We ran MACE-MPA-0+D3(BJ) (machine-learned potential) on alpha-HgI2 and found that its unit cell volume (Z = 2) is 243.1 Å³ and its volume per atom is 40.51 Å³.
When Y2S3 (P63/m) is calculated with r²SCAN, the unit cell volume (30 atoms) is 893.1 Å³.
We ran LAK on KCsP3 (Fmmm) and found that its unit cell volume (Z = 8) is 1261 Å³ and its volume per atom is 31.53 Å³.
When Al3Cd2Ag3 (P3m1) is calculated with r²SCAN, the unit cell volume (8 atoms) is 141.8 Å³.
When Rb2PdP2 (Cmcm) is calculated with r²SCAN, the unit cell volume (20 atoms) is 579.2 Å³.
When AlIr2ZrY (I-4m2) is calculated with r²SCAN, the unit cell volume is 198.8 Å³ and the number of formula units Z is 2.
When Be2Si2PBi3 (C2) is calculated with HSE06, the unit cell volume is 381.7 Å³ and the number of formula units Z is 2.
When CaGa2Br8 (C2/m) is calculated with r2SCAN+rVV10, the unit cell volume is 722.3 Å³ and the number of atoms in the cell is 22.
We ran r²SCAN on CaPd4Ge2 (P42/mnm) and found that its unit cell volume (Z = 2) is 240.5 Å³ and its volume per atom is 17.18 Å³.
When Gd2Pd2Pt5 (C2/m) is calculated with r²SCAN, the unit cell volume (36 atoms) is 645.5 Å³.
We ran PET-OMat-S (machine-learned potential) on HgMgTe2 (P-4m2) and found that its unit cell volume is 142.5 Å³ and its number of formula units Z is 1.
We ran MS0 on In3Pd3Pt3Sc2Zr (Imm2) and found that its unit cell volume is 417.6 Å³ and its number of atoms in the cell is 24.
We ran r²SCAN on VNbC2 (R-3m) and found that its unit cell volume (hexagonal axes, Z = 3) is 121.6 Å³ and its volume per atom is 10.13 Å³.
We ran r²SCAN on Ca6N3ClF2 (P-3m1) and found that its unit cell volume is 197.6 Å³ and its number of formula units Z is 1.
When TaBiPb2O6 (P4/mmm) is calculated with GGA-PBEsol, the unit cell volume (Z = 1) is 150.0 Å³.
When VFe2Zn (Fm-3m) is calculated with r²SCAN, the unit cell volume (Z = 4) is 202.7 Å³.
When NiBaGe (Pnma) is calculated with GGA-PBEsol, the unit cell volume (12 atoms) is 289.1 Å³.
We ran r²SCAN on Sn2K3CsCl8 (P1) and found that its unit cell volume is 441.4 Å³, its number of formula units Z is 1 and its volume per atom is 31.53 Å³.
We ran r2SCAN+U on Li3Fe2O5 (P-1) and found that its unit cell volume (Z = 2) is 174.2 Å³ and its volume per atom is 8.710 Å³.
When Sn2Ge3Si3 (Cm) is calculated with r2SCAN+rVV10, the unit cell volume is 390.1 Å³ and the number of formula units Z is 2.
We ran r2SCAN-L on B2 MnNi (Pm-3m) and found that its unit cell volume (Z = 1) is 24.83 Å³.
We ran GGA-PBEsol on SnGe3S2Te2 (R-3m) and found that its unit cell volume (hexagonal axes) is 562.1 Å³, its number of formula units Z is 3 and its volume per atom is 23.42 Å³.
We ran GGA-PBEsol on MnTi2Ca2O8 (C2/m) and found that its unit cell volume is 306.9 Å³ and its number of atoms in the cell is 26.
We ran r2SCAN+rVV10 on Ag2Cl13 (P-1) and found that its unit cell volume is 393.8 Å³ and its number of formula units Z is 1.
When CuGaSn (R-3m) is calculated with r²SCAN, the unit cell volume (hexagonal axes) is 341.3 Å³ and the number of formula units Z is 6.
We ran SG4 on GaCuIrMg (F-43m) and found that its unit cell volume (Z = 4) is 222.8 Å³ and its volume per atom is 13.93 Å³.
When Bi5Ca2Sr4 (Ibam) is calculated with r2SCAN+rVV10, the unit cell volume (44 atoms) is 1524 Å³ and the volume per atom is 34.63 Å³.
We ran PBEsol+D3(BJ) on InGaTe2 (R3m) and found that its unit cell volume (hexagonal axes) is 362.3 Å³ and its number of formula units Z is 3.
We ran HSE06 on Sn3GaIn2Zn2Sr2 (C2) and found that its unit cell volume (Z = 2) is 526.6 Å³.
We ran MACE-MPA-0 (machine-learned potential) on ZnPd2Rh5 (I4/mmm) and found that its unit cell volume (Z = 2) is 230.9 Å³ and its volume per atom is 14.43 Å³.
We ran GGA-PBEsol on Hf8In (I4/mmm) and found that its unit cell volume is 386.8 Å³ and its number of atoms in the cell is 18.
When Cs2AuSbCl6 (Fm-3m) is calculated with GGA-PBEsol, the unit cell volume (Z = 4) is 1177 Å³.